Formula & Space group & Case & Method & Result \\
\hline
La$_{2}$HfZrO$_{7}$ & Cm & - & r²SCAN & highest zone-centre vibration of the computed cell 787.1 cm⁻¹; energy of mixing from La2Zr2O7 and La2Hf2O7 in the C2/m structure 0.001 meV/atom \\
MgAlO(PO$_{4}$) & P2$_{1}$/c & hole carriers & HSE06 + SOC & Seebeck coefficient at 300 K (doping 1e+18 per cm³) 717 μV/K; Seebeck coefficient at 300 K (doping 1e+19 per cm³) 519 μV/K; Seebeck coefficient at 300 K (doping 1e+20 per cm³) 323 μV/K; Seebeck coefficient at 300 K (doping 1e+21 per cm³) 145 μV/K \\